Computed values

SevenNet-l3i5 (machine-learned potential) run on PtNi₄In (P6̄m2, #187) finished: volume of the conventional unit cell (Z = 1) = 79.14 Å³, volume per atom = 13.19 Å³
r2SCAN+D3(BJ) run on Nb₂O₂IBr₃ (P1, #1) finished: volume of the conventional unit cell = 192.2 Å³, number of formula units Z = 1, volume per atom = 24.02 Å³
DFT (PBEsol) run on ZrNiAgSi2 (I-4m2) finished: volume of the conventional unit cell = 149.4 Å³, number of atoms in the cell = 10
RPBE run on Ni₃Sn₂S₂ (R3̄m, #166) finished: volume of the conventional unit cell (hexagonal axes) = 369.2 Å³, number of formula units Z = 3